First-principles data

diffusion Monte Carlo on cohesion (with LDA's fixed nodes) predicts that orthorhombic perovskite sodium magnesium hydride has a DMC atomization energy per atom of 2.25 eV per atom.